Compound & Symmetry & System & Method & Remark & Energy of substitution [eV] \\
\hline
Bi4Ta2O11 & P-1 & Se substituting for O (site 4 of 11), 1 in 22 & DFT-LDA & doubtful: it includes the strain energy of another functional's geometry & 3.6 \\
MgMoN2 & P63/mmc & Ge substituting for Mg, 1 in 8 & r²SCAN+D3(BJ) & - & 5.0 \\
K2RbSbBr6 & R3 & chlorine on the bromine site (site 2 of 2), 1 in 18 & PET-OMat-S (machine-learned potential) & - & -0.4 \\
In4SiS4 & Cc & Mg substituting for In (site 3 of 4), 1 in 16 & HSE & doubtful: it includes the strain energy of another functional's geometry & -0.7 \\
Na2AgTlF6 & R3 & Pb substituting for Tl, 1 in 4 & PET-OMat-S (machine-learned potential) & - & -1.0 \\
Ni5SiAs & P4/mmm & phosphorus on the arsenic site, 1 in 4 & GGA-PBEsol & - & -1.0 \\
Ta2ScSr3O9 & P-3m1 & barium on the strontium site (site 2 of 2), 1 in 6 & rev-vdW-DF2 & doubtful: it includes the strain energy of another functional's geometry & 0.0 \\
antiperovskite Ba3SnO & Pm-3m & S substituting for O, 1 in 8 & r²SCAN+rVV10 & - & 2.1 \\